Ba2SrZn2 in P-3m1
functional: LDA
cell volume V (Z = 1): 153.3 Å³

α-sodium tetrathiophosphate
functional: r2SCAN
cell volume V (Z = 2): 341.1 Å³